ilmenite-type NiTiO₃, uniaxially strained by -1% along [0001] by PBEsol (remark: not the ground state) => lowest q = 0 optical phonon frequency ν_opt (minus sign if imaginary) 196.5 cm-1
(FeₓTi₁₋ₓ)₂O₃ (x = 0.75) (space group R-3c), configurationally random alloy by r2SCAN+U => average sphere-integrated spin moment magnitude per Fe atom 3.71 μB, average sphere-integrated spin moment magnitude per O atom 0.05 μB
CaSO₄(010)/ZnP₂(001) by r2SCAN+rVV10 with HSE06 band edges => VBO (CaSO₄ relative to ZnP₂) -3.58 eV, CBO (CaSO₄ relative to ZnP₂) 2.51 eV
AuSbF₆ (space group Fm-3m) by r2SCAN + spin-orbit coupling (remark: The undoped crystal's own electrons and holes change the coefficient by 10 μV/K or more up to 10²⁰ per cm³ at 600 K and up to 10²⁰ at 900 K, and the second set's often at heavier doping and lower temperature too. Those values, of which some even have their sign reversed, hang on the gap, and on giving electrons and holes the same relaxation time. r2SCAN usually makes a gap too narrow. HSE06 gives these bands a gap of 1.70 eV) => undoped electrical conductivity over relaxation time at 300 K 0.0012 ×10¹⁸ per Ω m s, undoped electrical conductivity over relaxation time at 600 K 0.22 ×10¹⁸ per Ω m s, undoped electrical conductivity over relaxation time at 900 K 1.4 ×10¹⁸ per Ω m s
(10-14) Sc₄HfN₄ surface (space group R-3m) by r²SCAN => γ_surf 1.9 J/m^2
LaGe–GaAs(100) interface by r2SCAN with HSE06 band edges (remark: this method failed its lab check) => n-type Schottky barrier height 0.36 eV, p-type Schottky barrier height 0.86 eV
(0001) Mg₃Ta₆O₁₁ surface (space group P-3m1), outermost layer Mg, subsurface Mg and 3 O by r²SCAN => vacuum work function 3.7 eV
V₁₄WMo (space group Cmmm) by r²SCAN => rigidity modulus 53.7 GPa, Young's modulus 145 GPa, Poisson ratio (ν) 0.35, density 7.53 g/cm^3, inverse volume compressibility 164 GPa, A_U 0.55
Sr₇Mg₁₆NiP₁₆ (space group Cm) by r2SCANh => magnetization M 0.0 μB/atom
B2 TiRu (space group Pm-3m), under uniaxial strain of +1.5% in the [111] direction, other dimensions fixed by r²SCAN => density of electronic states g(E) within roughly 0.2 eV on either side of the Fermi level 0.222 states/eV per atom, Fermi-surface average of v_F 7.311 10⁵ m/s, total energy per atom referenced to zero strain 2.927 meV/atom, applied uniaxial stress (σ > 0 for tension) 5.000 GPa
YAsS (space group Pnma) by r²SCAN => rms atomic displacement of yttrium per Cartesian direction at 0 K 0.038 Å, rms atomic displacement of arsenic per Cartesian direction at 0 K 0.041 Å, rms atomic displacement of sulfur per Cartesian direction at 0 K 0.048 Å
BN₂S₂OF₇ (space group P2₁/m) by r2SCAN + spin-orbit coupling => r2SCAN band gap with spin-orbit coupling 6.23 eV
Zr₂AgZn (space group P4/mmm) by r²SCAN (remark: metallic, and in good metals electrons carry most of the heat) => bulk modulus divided by modulus of rigidity 3.49, speed of longitudinal sound waves 4.41 km s⁻¹, transverse sound velocity 2.01 km s⁻¹, mean sound velocity v_m 2.26 km s⁻¹, Debye characteristic temperature 252 K, κ_ph,min 0.66 W/m-K
Si₀.₆₉Ta₀.₂₂Al₀.₀₉O₁.₅₂₈N₀.₃₅₈ glass by r²SCAN (remark: a learned potential made the glass) => per-atom formation energy -2.495 eV/atom
Ti2V2Mo (space group C2/m) by r²SCAN => number of electrons in occupied 3d states per Ti atom 2.9, Ti 3d-band center vs. E_F (occupied states) -1.34 eV, number of electrons in occupied 3d states per V atom 3.9, V 3d-band center vs. E_F (occupied states) -1.36 eV, number of electrons in occupied 4d states per Mo atom 5.6, Mo 4d-band center vs. E_F (occupied states) -2.03 eV
Bi3Se4 (space group No. 166), Al dopant on a Bi site (site 2 of 2), 1/12 substitution by vdW-DF2 => density of electronic states g(E) within roughly 0.4 eV on either side of the Fermi level 0.429 states/eV per atom
Al₄AsP₃ (space group Pmm2) by LDA => hole eff. mass (directional harmonic avg.) 0.332 m₀
TiCuSn (space group P6₃mc) by r²SCAN => number of electrons in occupied 5p states per Sn atom 3.3, Sn 5p-band center vs. E_F (occupied states) -3.62 eV
TlIn₃F₁₀ (space group Pmma) by HSE06 => computed VBM–CBM gap 5.0 eV
KCdSbCl6 (space group P312), -2% biaxial strain in the (0001) plane by SevenNet-0+D3(BJ) (machine-learned potential) (remark: without LO-TO splitting) => maximum zone-center phonon frequency (no LO-TO splitting) 251 cm-1
Ca₂MnN₂ (space group C2/m) by r²SCAN => average atomic basin volume of calcium from Bader analysis 13.3 Å^3, average atomic basin volume of manganese from Bader analysis 17.8 Å^3, average atomic basin volume of nitrogen from Bader analysis 16.8 Å^3
Mg(SH)I (space group P6₃mc) by r2SCAN+rVV10 => E_form -0.9 eV/atom
ScVC₂ (space group P6₃/mmc) by HSE06 => computed VBM–CBM gap 0.0 eV
Au2Ag6As (space group Immm) by HSE06 => E_form 0.0 eV/atom